First-principles data

compound  theory  remark  refractive index at 633 nm
In–Ga–O glass (37.6 at.% In, 2.4 at.% Ga and 60 at.% O)  r²SCAN with HSE06's shift  a learned potential made the glass  2.149
SiC:H glass (32 at.% Si, 28 at.% C and 40 at.% H, 1.766 g/cc)  r²SCAN with HSE06's shift  a learned potential made the glass; this method failed a lab check: refractive index  1.985
Zn–Sn–O glass (32.2 at.% Zn, 11.9 at.% Sn and 55.9 at.% O)  r²SCAN with HSE06's shift  a learned potential made the glass  2.088
SiN:H glass (44 at.% Si, 23 at.% N and 33 at.% H, 2.154 g/cc)  r²SCAN with HSE06's shift  a learned potential made the glass; this method failed a lab check: refractive index  2.593
Zn–In–Mg–O glass (30 at.% Zn, 12.2 at.% In, 4.7 at.% Mg and 53.1 at.% O)  r²SCAN with HSE06's shift  a learned potential made the glass  2.100
In–Ga–Zn–O glass (25.6 at.% In, 9.1 at.% Ga, 6.6 at.% Zn and 58.7 at.% O)  r²SCAN with HSE06's shift  a learned potential made the glass  2.076
Ga–In–O glass (25.6 at.% Ga, 14.4 at.% In and 60 at.% O)  r²SCAN with HSE06's shift  a learned potential made the glass  1.970
amorphous C28N27Si26B19 at 2.899 g/cm³  r²SCAN with HSE06's shift  a learned potential made the glass; this method failed a lab check: refractive index  2.580